Computed values

formula  symmetry  functional  lowest optical phonon at the zone centre (negative if imaginary) [cm⁻¹]
SrBe2PAs  I4mm, No. 107  PET-OMAD-S (machine-learned potential)  100.0
NaCd2GaSe4  I-4  DFT (PBEsol)  40.54